First-principles data

We ran PBEsol+U+V on rhombohedral bismuth ferrite [R3c, rhombohedral] (element: Fe) and found that its average linear-response Hubbard U is 6.20 eV, its mean extended Hubbard parameter V for metal–ligand pairs (linear response) is 0.98 eV and its PBEsol+U+V d-orbital weight at the VBM is 4 %.